{"compound": "N2O4", "space_group": "P-1", "system": "free holes", "method": "HSE06+SOC", "Seebeck coefficient at 900 K (doping 1e+18 per cm³) [μV/K]": 800, "Seebeck coefficient at 900 K (doping 1e+19 per cm³) [μV/K]": 602, "Seebeck coefficient at 900 K (doping 1e+20 per cm³) [μV/K]": 404, "Seebeck coefficient at 900 K (doping 1e+21 per cm³) [μV/K]": 208}
{"compound": "SrAg2SiSe2S2", "space_group": "C2", "system": "free holes", "method": "HSE06+SOC", "Seebeck coefficient at 900 K (doping 1e+18 per cm³) [μV/K]": 521, "Seebeck coefficient at 900 K (doping 1e+19 per cm³) [μV/K]": 325, "Seebeck coefficient at 900 K (doping 1e+20 per cm³) [μV/K]": 147}
{"compound": "Sr2SnSeS3", "space_group": "Ama2", "system": "free holes", "method": "HSE06+SOC", "Seebeck coefficient at 900 K (doping 1e+18 per cm³) [μV/K]": 724, "Seebeck coefficient at 900 K (doping 1e+19 per cm³) [μV/K]": 525, "Seebeck coefficient at 900 K (doping 1e+20 per cm³) [μV/K]": 328, "Seebeck coefficient at 900 K (doping 1e+21 per cm³) [μV/K]": 137}
{"compound": "Li2CeP2", "space_group": "P-3m1", "system": "n-type carriers", "method": "r²SCAN+SOC", "remark": "The undoped crystal's own electrons and holes change the coefficient by 10 μV/K or more up to 10¹⁹ per cm³ at 600 K and up to 10²¹ at 900 K, and the second set's often at heavier doping and lower temperature too. Those values, of which some even have their sign reversed, hang on the gap, and on giving electrons and holes the same relaxation time. r2SCAN usually makes a gap too narrow. HSE06 gives these bands a gap of 1.36 eV; The electrons are so heavy that they may hop rather than move in bands, which the calculation assumes", "Seebeck coefficient at 900 K (doping 1e+18 per cm³) [μV/K]": 562, "Seebeck coefficient at 900 K (doping 1e+19 per cm³) [μV/K]": 562, "Seebeck coefficient at 900 K (doping 1e+20 per cm³) [μV/K]": 259, "Seebeck coefficient at 900 K (doping 1e+21 per cm³) [μV/K]": -386}
{"compound": "chalcopyrite AgInTe2", "system": "n-type carriers", "method": "HSE06+SOC", "Seebeck coefficient at 900 K (doping 1e+18 per cm³) [μV/K]": -332, "Seebeck coefficient at 900 K (doping 1e+19 per cm³) [μV/K]": -162, "Seebeck coefficient at 900 K (doping 1e+20 per cm³) [μV/K]": -77}
{"compound": "BiAlO3", "space_group": "Pmc2_1", "system": "n-type carriers", "method": "r²SCAN+SOC", "Seebeck coefficient at 900 K (doping 1e+18 per cm³) [μV/K]": -587, "Seebeck coefficient at 900 K (doping 1e+19 per cm³) [μV/K]": -390, "Seebeck coefficient at 900 K (doping 1e+20 per cm³) [μV/K]": -200, "Seebeck coefficient at 900 K (doping 1e+21 per cm³) [μV/K]": -66}
{"compound": "Rb2ZrF6", "space_group": "P-3m1", "system": "electrons", "method": "r²SCAN+SOC", "remark": "The electrons are so heavy that they may hop rather than move in bands, which the calculation assumes", "Seebeck coefficient at 900 K (doping 1e+18 per cm³) [μV/K]": -853, "Seebeck coefficient at 900 K (doping 1e+19 per cm³) [μV/K]": -655, "Seebeck coefficient at 900 K (doping 1e+20 per cm³) [μV/K]": -456, "Seebeck coefficient at 900 K (doping 1e+21 per cm³) [μV/K]": -258}
{"compound": "LaAs2P", "space_group": "Pm", "system": "holes", "method": "HSE06+SOC", "Seebeck coefficient at 900 K (doping 1e+18 per cm³) [μV/K]": -14, "Seebeck coefficient at 900 K (doping 1e+19 per cm³) [μV/K]": 4, "Seebeck coefficient at 900 K (doping 1e+20 per cm³) [μV/K]": 136, "Seebeck coefficient at 900 K (doping 1e+21 per cm³) [μV/K]": 126}
{"compound": "Na3AlH6", "space_group": "P21/c", "system": "holes", "method": "r²SCAN+SOC", "Seebeck coefficient at 900 K (doping 1e+18 per cm³) [μV/K]": 745, "Seebeck coefficient at 900 K (doping 1e+19 per cm³) [μV/K]": 547, "Seebeck coefficient at 900 K (doping 1e+20 per cm³) [μV/K]": 350, "Seebeck coefficient at 900 K (doping 1e+21 per cm³) [μV/K]": 164}
{"compound": "Ba2Sc2(B2O5)(BO3)2", "space_group": "C2/c", "system": "n-type carriers", "method": "r²SCAN+SOC", "Seebeck coefficient at 900 K (doping 1e+18 per cm³) [μV/K]": -711, "Seebeck coefficient at 900 K (doping 1e+19 per cm³) [μV/K]": -513, "Seebeck coefficient at 900 K (doping 1e+20 per cm³) [μV/K]": -313, "Seebeck coefficient at 900 K (doping 1e+21 per cm³) [μV/K]": -105}
{"compound": "HfTi2Ni2Pd2As4", "space_group": "Pm", "system": "n-type carriers", "method": "r²SCAN+SOC", "remark": "The undoped crystal's own electrons and holes change the coefficient by 10 μV/K or more up to 10²¹ per cm³ at 300 K, up to 10²¹ at 600 K and up to 10²¹ at 900 K, and the second set's often at heavier doping and lower temperature too. Those values, of which some even have their sign reversed, hang on the overlap, and on giving electrons and holes the same relaxation time. r2SCAN can close a real gap. HSE06 gives these bands no gap", "Seebeck coefficient at 900 K (doping 1e+18 per cm³) [μV/K]": 7, "Seebeck coefficient at 900 K (doping 1e+19 per cm³) [μV/K]": 6, "Seebeck coefficient at 900 K (doping 1e+20 per cm³) [μV/K]": 3, "Seebeck coefficient at 900 K (doping 1e+21 per cm³) [μV/K]": -32}
{"compound": "Bi4Te3S3", "space_group": "R3m", "system": "free holes", "method": "r²SCAN+SOC", "remark": "The undoped crystal's own electrons and holes change the coefficient by 10 μV/K or more up to 10¹⁹ per cm³ at 300 K, up to 10²⁰ at 600 K and up to 10²⁰ at 900 K, and the second set's often at heavier doping and lower temperature too. Those values, of which some even have their sign reversed, hang on the gap, and on giving electrons and holes the same relaxation time. r2SCAN usually makes a gap too narrow. HSE06 gives these bands a gap of 0.03 eV", "Seebeck coefficient at 900 K (doping 1e+21 per cm³) [μV/K]": 119}